Formula  Symmetry  Method  Unit-cell volume (15 atoms) [Å³]  Volume per atom [Å³]
CdAg2Cs3Cl9  P-3m1, #164  r2SCAN+rVV10  408.0  27.20